First-principles data

Task: estimate the DFT-r2SCAN result for Gd2AlGe6 [C2/m] (remark: metallic, and in good metals electrons carry most of the heat).
Answer: Pugh ratio (K/G) 1.79, longitudinal acoustic velocity 4.48 km/s, S-wave velocity V<sub>S</sub> 2.53 km/s, average elastic wave velocity v<sub>m</sub> 2.82 km/s, Debye temperature (Θ<sub>D</sub>) 307 K and minimal lattice thermal conductivity (k<sub>min</sub>) 0.71 W/(m K)

Q: What does BEEF-vdW, on RPBE's structures give for the (5 1 -1) surface of HfTi<sub>2</sub>CN<sub>2</sub> [C2/m]?
A: The energy of adsorption E<sub>ad</sub> of hydrogen at the BEEF-vdW level is 0.06 eV.